At the r2SCAN+rVV10 level, cubic GaSb(110) on zircon-type ZrSiO4(100) shows a W_sep of 0.69 J m-2, a closest atomic contact across the interface of 2.04 angstrom and an interface dipole of 0.18 eV. At the r2SCAN+rVV10 level, antifluorite Rh2P(100) on cubic CdS(100) (remark: this method failed a lab check: work of separation) shows a W_sep of 2.31 J m-2. At the r2SCAN+rVV10 level, P-6m2 MoP(0001) on P63/mcm Zr5Al3C(0001) shows a W_sep of 4.59 J m-2, a closest atomic contact across the interface of 2.64 angstrom and a contact potential difference of 0.04 eV. At the r2SCAN+rVV10 level, orthorhombic Pt3Ge2(100) on cubic YZn(110) shows a W_sep of 3.61 J m-2, a closest atomic contact across the interface of 2.48 angstrom and a contact potential difference of 1.30 eV.